DFT results

* KGaGe (potassium gallium germanide) (P4/nmm): r2SCAN meta-GGA net magnetic moment μ 0.0 Bohr magnetons per atom
* Mg-Hg-Pb compound Mg3Hg4Pb (Im-3m): r2SCAN meta-GGA net magnetic moment μ 0.0 Bohr magnetons per atom
* bismuth(III) oxide (Pccn): GGA-PBE net magnetic moment μ 0.0 Bohr magnetons per atom
* BaNbO(IO3)5 (Cc): r²SCAN+rVV10 net magnetic moment μ 0.0 Bohr magnetons per atom